Simulation summary

- yttrium palladium oxide (YPd₂O₄) [#88]: derived from r2SCAN and from the RPA on formation and cohesion (on r2SCAN's orbitals) formation energy difference (RPA − DFT) 0.016 eV atom⁻¹